Computed values

| Crystal | Symmetry | Case | Theory | Remark | Result |
|---|---|---|---|---|---|
| In7Te10 | R32, no. 155 | - | r²SCAN+rVV10 | - | Pugh's ratio B/G 1.66; longitudinal sound velocity 2.55 km/s; transverse acoustic velocity 1.47 km/s; mean sound speed 1.63 km/s; θ_Debye 147 K; lower limit of lattice thermal conductivity 0.28 W/(m·K) |
| C3I3As3 | R-3c, no. 167 | at a pressure of 3 GPa | HSE06+D3 | - | cell length a 8.964 Å; unit-cell parameter c 19.88 Å; density 4.620 g/cm^3; average nearest-neighbor distance ⟨dNN⟩ 1.917 Å; average As-site bond length (2 nearest neighbors) 1.833 Å |
| ScFe6Ge6(10-11) slab | P6/mmm, no. 191 | slab thickness = 7.5 Å | PBEsol+DMFT | not the ground state | largest lasting magnetic moment of any d shell in the paramagnetic regime 2.074 μB; maximum equal-time d-shell moment 2.471 μB |
| Sc2MgIr3 | Cmmm, no. 65 | - | r²SCAN | - | elastic tensor component C44 94.2 GPa; elastic tensor component C55 91.9 GPa; elastic tensor component C66 74.7 GPa |